- Mg₂LiCsTe₃ (space group P222₁, orthorhombic), Sb-on-Te substitution: r²SCAN+rVV10, against HSE06's band edges depth of the impurity acceptor level above the top of the valence band 0.89 eV, distance of the deepest charge transition level from the closer band edge 0.89 eV